Computed values

When trigonal Pt2YBa3O9 in P-3m1, trigonal is calculated with r²SCAN, the Y-site Vzz is -0.65 ×10²¹ V/m² and the EFG asymmetry parameter η at the Y site is 0.00.

We ran r²SCAN on cubic ZrSr6O8 in Fm-3m, cubic (ε_[111] = +3%, uniaxial) and found that its volume is 17.7 Å3/atom.

When rhombohedral In2Rh3Nb2 in R-3m, rhombohedral is calculated with r²SCAN, the DOS at the Fermi level is 0.32 per eV per atom.

We ran r²SCAN on tetragonal ordered Na1.5Li0.5Se in P-4m2, tetragonal and found that its nearest-neighbour bond length d(Li–Se) is 2.82 Å and its nearest-neighbour bond length d(Na–Se) is 2.82 Å.

We ran GGA-PBE on type-I clathrate Au3Ba4Ge20 and found that its lattice parameter a is 10.967 Å. Measurements on it find a = 10.797 Å (clathrate type I, 298 K).

We ran learned potential, on a structure that it relaxed and DFT didn't on orthorhombic Bi4Ti3Ca(001) in Fmmm, orthorhombic (slab: large) and found that its CO adsorption energy from a machine learning potential (structure relaxed with that potential, not DFT) is -0.423 eV.

When CaBi4 in C2/c is calculated with r²SCAN+rVV10, the DOS at the Fermi level is 0.39 per eV per atom.

We ran HSE on tetragonal SnNa6O5 in I4mm, tetragonal and found that its calculated minimum direct band gap is 3.44 eV, its calculated band-gap energy (incl. SOC) is 3.44 eV and its calculated lowest direct bandgap including spin-orbit interaction is 3.44 eV.

When trigonal SnInSb in P3m1, trigonal (ε_[0001] = -0.75%, uniaxial) is calculated with GGA-PBEsol, the calculated energy gap is 0.00 eV.

We ran r²SCAN on hexagonal ZnSrSi in P-6m2, hexagonal and found that its average vacancy-set energy is 1.86 eV.

We ran r²SCAN+rVV10 on monoclinic BiZnBa2P in P2_1/m, monoclinic and found that its density-of-states mass of conduction electrons is 1.9 m₀, its CB effective density of states at 300 K is 6.3e+19 cm⁻³, its energy of the next conduction band above the lowest one is 0.00 eV, its mh is 0.19 m₀, its density-of-states mass md* for holes is 0.37 m₀ and its valence-band effective DOS at 300 K is 5.6e+18 cm⁻³.

When monoclinic IrCr2V8 in C2/m, monoclinic is calculated with r²SCAN, the bare conduction-electron plasma energy Ep is 4.49 eV, the lowest unscreened intraband plasma energy over electric-field directions is 4.17 eV, the lowest volume plasmon energy Ep is 11.37 eV, the −Re(ε)/Im(ε) at a wavelength of 633 nm is 0.00, the opaque-surface solar absorptance α_sol is 36 % and the luminous transmittance T_lum for a 10 nm thin film is 15 %.

When a vanadium atom occupying a Hf site in amorphous HfSiO4 (site average) is calculated with HSE (remark: this method missed its lab check; a learned potential made the glass), the vertical (Franck–Condon) +1 → 0 transition level above the VBM is 3.19 eV, the vertical transition level (+1 → 0), depth below the conduction band minimum is 2.74 eV, the vertical (Franck–Condon) 0 → +1 transition level above the VBM is 0.58 eV, the vertical transition level (0 → +1), depth below the conduction band minimum is 5.36 eV, the vertical (Franck–Condon) 0 → -1 transition level above the VBM is 4.77 eV and the vertical transition level (0 → -1), depth below the conduction band minimum is 1.17 eV.

We ran r²SCAN on tetragonal Cr2As in P4/nmm, tetragonal and found that its vib. free energy (50 K) is 31 meV atom⁻¹, its vib. free energy (100 K) is 28 meV atom⁻¹, its vib. free energy (200 K) is 10 meV atom⁻¹, its vib. free energy (298 K) is -18 meV atom⁻¹, its vib. free energy (600 K) is -148 meV atom⁻¹ and its vib. free energy (1000 K) is -381 meV atom⁻¹.

We ran HSE06+BSE on Mg2AsN3 in Cmc21 (+2.25% shear strain between [100] and [001]) and found that its reflectivity at 589 nm is 15.10 % and its refractive index at 589 nm is 2.271.

We ran r²SCAN+rVV10 on trigonal CrBi4GdGe6Te15 in P3, trigonal and found that its ρ_calc is 6.87 g/cc, its formation energy with respect to competing phases is 65 meV atom⁻¹ and its atomisation energy per atom is 3.24 eV/atom.